First-principles data

crystal & symmetry & system & theory & remark & result \\
\hline
LiInSi2O6 & C2/c & (001) surface, 5.1 Å film & vdW-DF-C09 & doubtful: it includes the strain energy of another functional's geometry & specific surface energy 1.65 J m-2 \\
Cd2GeSiAs4 & I-4 & - & DFT (r2SCAN) & - & heat of formation -0.18 eV/atom \\
Li2SrUF8 & I-4 & - & r²SCAN+U & - & energy above hull (E_hull) 5 meV per atom; crystallographic density D_x 5.13 g/cc \\
SrHoSi4N7 & P63mc & - & DFT (r2SCAN) & 4f levels left out & energy above hull (E_hull) 0.0 meV per atom; crystallographic density D_x 5.03 g/cc \\
triple perovskite Ba3CoNb2O9 & - & - & r²SCAN+U & - & percent change in lattice parameter a per 1% change in volume 0.34; percent change in lattice parameter c per 1% change in volume 0.32 \\
BaSrGa2Ge2 & P63/mmc & - & DFT (r2SCAN) & - & bare intraband plasma frequency ħω_p 2.89 eV; smallest principal Drude plasma energy ħω_p 2.81 eV; lowest plasmon energy 11.81 eV; opaque-surface solar absorptance α_sol 55 %; VLT (10 nm film) 27 %; spectral width of the hyperbolic regime 0.00 eV \\
La2InGaO6 & P21/c & - & DFT (r2SCAN) & - & root mean square displacement (RMSD) of La along the crystallographic a axis at 298 K 0.073 Å; rms displacement of La along the b axis at 298 K 0.074 Å; square root of the c-axis mean-square displacement (MSD) of La at 298 K 0.073 Å; root mean square displacement (RMSD) of In along the crystallographic a axis at 298 K 0.062 Å; rms displacement of In along the b axis at 298 K 0.062 Å; square root of the c-axis mean-square displacement (MSD) of In at 298 K 0.063 Å \\
TaMo & C2/m & - & WC & - & calculated band gap E_g 0.00 eV \\
LaRh6Ga12 & R-3m & - & DFT (r2SCAN) & - & ω_p 3.07 eV; √⟨v_F²⟩ 4.89 ×10⁵ m/s; ρ_0λ product 27.1 ×10⁻¹⁶ Ω m²; minimum plasma frequency 2.71 eV; plasma frequency along the direction where it is highest 3.23 eV; figure of merit ρλ along the optimal transport axis 25.3 ×10⁻¹⁶ Ω m² \\
CaCuIn4 & Cmcm & - & DFT (r2SCAN) & - & average atomic basin volume of calcium from Bader analysis 15.3 Å3; average atomic basin volume of copper from Bader analysis 17.6 Å3; average atomic basin volume of indium from Bader analysis 26.4 Å3 \\
Ag2Al2SeS3 & C2 & N dopant on a S site, 2b site (0, 0.72, 0.5) & r²SCAN with HSE06 band edges & - & (0/-) acceptor level above the valence band 0.84 eV; (0/-) acceptor level below the conduction band 2.07 eV \\
GaAlNSb & R3m & - & MN15-L & - & electronic DOS in a window of about ±0.2 eV centered on the Fermi energy 0.196 states/eV per atom \\